DFT results

RPBE run on tetragonal GeK2MgTe4(110) surface (space group #121) (remark: relaxed again to a volume 15% larger than its try's) finished: adsorption energy of atomic carbon at the GGA-RPBE level = 4.77 eV
RPBE run on La3Zn2 (space group I4/mmm), (001) surface finished: adsorption energy of atomic carbon at the GGA-RPBE level = 1.88 eV